Computed values

Q: What does r2SCAN give for hcp Fe (space group P63/mmc)?
A: The entropy at 298.15 K is 23.03 J/(mol K).
Experimentally, Fe (α, Im-3m) has a standard entropy of 27.28 J/(mol K) (298 K).